We ran r2SCAN meta-GGA on La5As2O10Cl (C2/m) and found that its volume of the conventional unit cell (36 atoms) is 605.2 Å³ and its volume per atom is 16.81 Å³.